Calculations on La<sub>2</sub>GeAs (space group No. 63) with r2SCAN yield an elastic shear modulus of 38 GPa and a Young modulus of 95 GPa.